DFT results

r²SCAN gives rhombohedral ordered Ta₀.₅Nb₀.₅C in R-3m a cell volume (hexagonal axes, 12 atoms) of 134.2 Å³.
PET-OMat-S (machine-learned potential) predicts that orthorhombic antimony (Sb) in Cmmm has a cell volume of 59.24 Å³ and a number of atoms in the cell of 2.
HSEsol gives triclinic Sr₇Sn₂₃Sb₂O₃₂ in P1 a cell volume of 1140 Å³, a number of formula units Z of 1 and a volume per atom of 17.82 Å³.
optB86b-vdW gives rhombohedral TaTeSe in R3m a cell volume (hexagonal axes) of 218.9 Å³ and a number of atoms in the cell of 9.
r²SCAN predicts that CdBe3Te4 in I-42m has a cell volume (Z = 2) of 406.6 Å³.
r²SCAN+rVV10 predicts that cubic BaNbO₃ has a cell volume of 68.35 Å³ and a number of atoms in the cell of 5.
PBE+D3(BJ) predicts that trigonal Sb₂GaP₂As in P3m1 has a cell volume of 164.5 Å³ and a number of atoms in the cell of 6.
SCAN gives tetragonal SiSH₂ in P4/mmm a cell volume (4 atoms) of 48.53 Å³ and a volume per atom of 12.13 Å³.
r²SCAN+rVV10 predicts that tetragonal Hf₃Te₂ in I4/mmm has a cell volume of 247.6 Å³ and a number of atoms in the cell of 10.
HSE06 predicts that cubic MnGa₄ in Im-3m has a cell volume of 181.2 Å³ and a number of formula units Z of 2.
PET-OMAD-S (machine-learned potential) predicts that monoclinic ordered Lu₂S₂Te₀.₅Se₀.₅ in C2/m has a cell volume (20 atoms) of 529.4 Å³.
LDA predicts that orthorhombic SnGe₈Pb₃ in Pmm2 has a cell volume (Z = 1) of 331.4 Å³ and a volume per atom of 27.62 Å³.
r²SCAN+SOC predicts that SrRuIrSi2 in I-4m2 has a cell volume (10 atoms) of 180.5 Å³.
r²SCAN gives monoclinic MgPbS₂ in C2/m a cell volume (Z = 6) of 530.8 Å³.
r²SCAN gives monoclinic Yb₂LuTaO₆ in P2₁/c a cell volume of 255.2 Å³ and a number of formula units Z of 2.
rigid-ion Morse (force field) gives orthorhombic germanium dioxide (GeO₂) in Pccn a cell volume of 406.7 Å³ and a number of formula units Z of 8.
AM05 gives Ta2Mo2GeSi in P4mm a cell volume of 93.63 Å³, a number of formula units Z of 1 and a volume per atom of 15.60 Å³.
AM05 predicts that GaAlAs2 in Cm has a cell volume (24 atoms) of 549.1 Å³ and a volume per atom of 22.88 Å³.
r²SCAN gives tetragonal Fe₂Co₄GaSi in P4/mmm a cell volume of 89.84 Å³ and a number of formula units Z of 1.
LDA gives monoclinic ordered Si₀.₅Sn₀.₅ in Cm a cell volume (12 atoms) of 314.8 Å³.
r²SCAN-L predicts that ScGaN2 in R-3m has a cell volume (hexagonal axes) of 125.4 Å³ and a number of atoms in the cell of 12.
r²SCAN+rVV10 gives tetragonal CsCaAs in P4/nmm a cell volume (6 atoms) of 217.6 Å³.
r²SCAN+rVV10 gives monoclinic C₁₅H₁₇BrN₂O₄ in P2₁ a cell volume (Z = 2) of 755.8 Å³.
RPBE gives KTlAl2Cl8 in Cmmm a cell volume (24 atoms) of 691.6 Å³ and a volume per atom of 28.82 Å³.